Calculated properties

Mg1 Sb4 Sr4 Zn1 in Cm
functional: GGA-PBEsol
unit cell volume: 643.0 Å³
number of atoms in the cell: 20

InAlO3 in Cm
functional: MACE-MPA-0+D3(BJ) (machine-learned potential)
unit cell volume (20 atoms): 224.9 Å³

Fe2 Ni1 Pt5 in I4/mmm
functional: HISS
unit cell volume: 230.5 Å³
number of atoms in the cell: 16
volume per atom: 14.41 Å³

Fr4ZnP2 in R-3m
functional: r2SCAN+rVV10
unit cell volume (hexagonal axes, 21 atoms): 918.5 Å³

TiO2 in Pnma
functional: GGA-PBE
unit cell volume (12 atoms): 204.6 Å³

Co1 Mo1 Si1 in F4̄3m
functional: GGA-PBEsol
unit cell volume (Z = 4): 165.5 Å³

Nb1 O5 Ta1 in I4mm
functional: GGA-PBE
unit cell volume: 266.7 Å³
number of atoms in the cell: 14

CoVO4 in C2/m
functional: r2SCAN+U
unit cell volume (48 atoms): 521.8 Å³

Bi1 Cu1 In1 Sn1 in P3m1
functional: GGA-PBEsol
unit cell volume: 97.64 Å³
number of formula units Z: 1

C1 Nb2 in Pnma
functional: GGA-PBEsol
unit cell volume (Z = 4): 164.5 Å³

C1 Ta1 in Cmcm
functional: GGA-PBEsol
unit cell volume (8 atoms): 95.60 Å³

P2 Rh2 Si1 in P6₃/mmc
functional: r²SCAN
unit cell volume (Z = 2): 150.5 Å³

Mg2ZnO3 in P4/nmm
functional: r²SCAN
unit cell volume: 113.2 Å³
number of atoms in the cell: 12

Li1 O1 in P4₂/mnm
functional: r²SCAN
unit cell volume: 76.24 Å³
number of atoms in the cell: 8
volume per atom: 9.530 Å³

Cu2ZnCdV2O8 in C2/m
functional: r2SCAN+D3(BJ)
unit cell volume: 322.9 Å³
number of formula units Z: 2

Li2 Sn1 in Cmcm
functional: r²SCAN
unit cell volume: 228.8 Å³
number of formula units Z: 4
volume per atom: 19.07 Å³

ScVMo2 in P2/m
functional: r²SCAN
unit cell volume: 64.38 Å³
number of formula units Z: 1
volume per atom: 16.09 Å³

NbV2Sn in Ama2
functional: r²SCAN
unit cell volume: 261.4 Å³
number of atoms in the cell: 16
volume per atom: 16.34 Å³

Pd1 Sc6 Se2 in Pnma
functional: r²SCAN
unit cell volume (Z = 4): 752.0 Å³
volume per atom: 20.89 Å³

fcc Ir
functional: r²SCAN
unit cell volume: 57.22 Å³
number of atoms in the cell: 4
volume per atom: 14.30 Å³

Ge1 Pd6 Si2 in P6̄2m
functional: SevenNet-0 (machine-learned potential)
remark: doubtful: it relaxed to a cell whose proportions differ from the given one's by over 8%
unit cell volume: 134.6 Å³
number of atoms in the cell: 9

Bi2 In4 P1 Sb1 in I4̄
functional: HSE
unit cell volume: 542.7 Å³
number of atoms in the cell: 16
volume per atom: 33.92 Å³

Cd1 Mg3 Zn4 Zr4 in I4mm
functional: GGA-PBEsol
unit cell volume (24 atoms): 454.1 Å³

rock salt SrTe
functional: PET-MAD-S 1.6 (machine-learned potential)
unit cell volume: 299.4 Å³
number of formula units Z: 4

Ag1 Sn1 in Pmmn
functional: r²SCAN
remark: doubtful: it relaxed to a cell whose proportions differ from the given one's by over 8%
unit cell volume: 88.09 Å³
number of formula units Z: 2
volume per atom: 22.02 Å³

Sc4BAs2 in I4/mmm
functional: PET-OMAD-S (machine-learned potential)
unit cell volume: 266.5 Å³
number of formula units Z: 2
volume per atom: 19.04 Å³

Br6 Ir1 Mn1 in R3̄
functional: GGA-PBEsol
unit cell volume (hexagonal axes): 573.9 Å³
number of formula units Z: 3

C1 Si9 in I4̄
functional: GFN1-xTB (tight binding)
unit cell volume: 385.5 Å³
number of atoms in the cell: 20

Mo3 S4 in R3̄
functional: GGA-PBEsol
unit cell volume (hexagonal axes): 783.7 Å³
number of formula units Z: 6

Fe1 Ge1 Mn1 in P6̄2m
functional: r²SCAN
unit cell volume (9 atoms): 118.1 Å³
volume per atom: 13.12 Å³

Al3 Cu1 Ni1 Rh1 in P4mm
functional: PET-OMat-S (machine-learned potential)
unit cell volume (Z = 1): 77.74 Å³

Ag2 Mg1 Se4 Sn1 in I4̄
functional: r²SCAN
unit cell volume (Z = 2): 438.6 Å³
volume per atom: 27.41 Å³